PET-MAD-S 1.6 (machine-learned potential) gives trigonal Hf$_2$TiN$_3$ (P$\bar{3}$m1, No. 164) a volume of 11.0 Å^3/atom.
hybrid DFT (HSE06) predicts that tetragonal KLaSn$_2$O$_6$ (P4/mmm, No. 123) ((001) plane strained biaxially by +0.8%) has a calculated band gap of 3.01 eV.